DFT results

With r²SCAN with HSE06 band edges, we obtain for the F_S defect in BaPd2S4 in P2_1/m, #11 (Wyckoff 2e, x = 0.8, y = 0.25, z = 0.51) a (+/0) defect level above the top of the valence band of 0.16 eV, a (+/0) defect level below the bottom of the conduction band of 1.62 eV, a (0/-) defect level above the top of the valence band of 0.93 eV and a (0/-) defect level below the bottom of the conduction band of 0.85 eV.